With r²SCAN+rVV10, we obtain for ordered Ga₀.₆Al₀.₄P₀.₆Sb₀.₄ (#160) a unit cell volume (hexagonal axes, 30 atoms) of 703.6 Å³.
With r²SCAN0, we obtain for Cs2LiF3 (Cmcm) a unit cell volume of 508.8 Å³ and a number of atoms in the cell of 24.